DFT results

We ran r2SCAN on Ir7Sn (space group Fm-3m) and found that its unit cell volume is 473.0 Å³, its number of formula units Z is 4 and its volume per atom is 14.78 Å³.
We ran r2SCAN on BaSrZrO4 (space group P21/c) and found that its unit cell volume (Z = 4) is 448.0 Å³ and its volume per atom is 16.00 Å³.
We ran r²SCAN+rVV10 on Rh2SbTe2 (space group P63/mmc) and found that its unit cell volume (10 atoms) is 220.9 Å³ and its volume per atom is 22.09 Å³.
We ran PBEsol on Au3In3Sn (space group R-3) and found that its unit cell volume (hexagonal axes) is 988.0 Å³ and its number of atoms in the cell is 42.
We ran r2SCAN on AuCd3 (space group P63cm) and found that its unit cell volume (24 atoms) is 500.2 Å³.
When La4AsTe7 (space group P-4m2) is calculated with SevenNet-0 (machine-learned potential), the unit cell volume is 374.6 Å³ and the number of formula units Z is 1.
We ran r2SCAN on Au2Ag8Zn (space group C2/m) and found that its unit cell volume (22 atoms) is 374.9 Å³.
When Cs3TaO4 (space group I-42m) is calculated with MACE-MPA-0 (machine-learned potential), the unit cell volume is 449.0 Å³ and the number of atoms in the cell is 16.
We ran LDA on InGaO3 (space group Cm) and found that its unit cell volume is 235.3 Å³ and its number of formula units Z is 4.
When Hf2PdSb3 (space group P-4m2) is calculated with HISS, the unit cell volume (6 atoms) is 131.3 Å³.
We ran r2SCAN on Tl2RuCl2F4 (space group P-1) and found that its unit cell volume is 199.6 Å³ and its number of formula units Z is 1.
When Rb3BaPu2O9 (space group Cm) is calculated with r²SCAN+U, the unit cell volume (30 atoms) is 532.8 Å³ and the volume per atom is 17.76 Å³.
We ran optB88-vdW on SnPb5Se5Te (space group P3m1) and found that its unit cell volume is 362.7 Å³, its number of formula units Z is 1 and its volume per atom is 30.23 Å³.
When Ag2CdGeO4 (space group I-4) is calculated with r2SCAN, the unit cell volume is 222.9 Å³, the number of atoms in the cell is 16 and the volume per atom is 13.93 Å³.
We ran r2SCAN on HfAu (space group P4/nmm) and found that its unit cell volume (4 atoms) is 76.76 Å³.
When ZnPbSe2 (space group P4mm) is calculated with r2SCAN, the unit cell volume is 106.5 Å³, the number of atoms in the cell is 4 and the volume per atom is 26.61 Å³.
When Ca4AgAuCu8As6 (space group I-42m) is calculated with r2SCAN, the unit cell volume is 708.3 Å³ and the number of formula units Z is 2.
When Ni2Fe3Te3 (space group Cmcm) is calculated with r2SCAN, the unit cell volume is 571.8 Å³ and the number of formula units Z is 4.
We ran r²SCAN+D3(BJ) on 1T-hafnium diselenide (space group P-3m1) and found that its unit cell volume is 75.64 Å³ and its number of formula units Z is 1.
We ran r2SCAN on V16Cd8C11 (space group R-3m) and found that its unit cell volume (hexagonal axes, Z = 6) is 2596 Å³.
We ran rev-vdW-DF2 on Cs2AcLaS4 (space group P2/m) and found that its unit cell volume is 266.0 Å³ and its number of formula units Z is 1.
We ran r2SCAN on FeRuTe4 (space group P2/m) and found that its unit cell volume (Z = 1) is 133.2 Å³.
We ran r²SCAN+rVV10 on In4GaN4Sb (space group R3m) and found that its unit cell volume (hexagonal axes, 30 atoms) is 528.1 Å³.
When ZrNbN2 (space group P4/mmm) is calculated with SevenNet-0 (machine-learned potential), the unit cell volume (4 atoms) is 47.12 Å³.
We ran PBEsol on In5AsSb4 (space group Imm2) and found that its unit cell volume is 665.1 Å³ and its number of formula units Z is 2.
We ran r2SCAN on Ca5Ge3 (space group I4/mcm) and found that its unit cell volume is 876.2 Å³ and its number of formula units Z is 4.
When SiH2F2·H2O (space group Cc) is calculated with r²SCAN+D4, the unit cell volume (32 atoms) is 322.6 Å³.
When AgBiF4 (space group Cmmm) is calculated with RPBE, the unit cell volume (Z = 2) is 233.9 Å³ and the volume per atom is 19.49 Å³.
We ran PBEsol on BTaO4 (space group I41/amd) and found that its unit cell volume (Z = 4) is 212.2 Å³.
When MgCdPb2O6 (space group R3) is calculated with PBE, the unit cell volume (hexagonal axes) is 404.6 Å³, the number of atoms in the cell is 30 and the volume per atom is 13.49 Å³.
We ran HSE06 on ordered Al2Te0.5S2.5 (space group Imm2) and found that its unit cell volume is 498.2 Å³ and its number of atoms in the cell is 20.
We ran r2SCAN on Re7B3 (space group P63mc) and found that its unit cell volume (20 atoms) is 238.2 Å³.